Computed values

We ran GGA-PBEsol on tetragonal Au1 Fe2 Zr3 [P4/mmm] and found that its energy of formation is -0.33 eV per atom.

When tetragonal Cr1 O4 W1 [I4_1md] is calculated with r2SCAN+U, the energy of formation is -2.25 eV per atom.

When tetragonal Ag2 Mg1 Pb1 Se4 [I-42m] is calculated with LAK (remark: doubtful: it includes the strain energy of another functional's geometry), the energy of formation is -0.50 eV per atom.

When tetragonal Ba2 Bi1 Ir1 N1 [P4/mmm] is calculated with r2SCAN+rVV10, the energy of formation is -0.81 eV per atom.

When monoclinic Hg2 In1 Na1 S4 [Cm] is calculated with r²SCAN, the energy of formation is -0.60 eV per atom.

We ran r2SCAN+D4 on tetragonal Nb5Si3 (pentaniobium trisilicide) [I4/mcm] and found that its energy of formation is -0.76 eV per atom. Experimentally, it has a formation enthalpy of -485.3 kJ/mol (298 K).

We ran r²SCAN on monoclinic N6 Nb1 Ta1 Zr4 [Pm] and found that its energy of formation is -1.70 eV per atom.

When rhombohedral Co1 Ni1 Si2 W2 [R-3m] is calculated with GGA-PBEsol, the energy of formation is 0.12 eV per atom.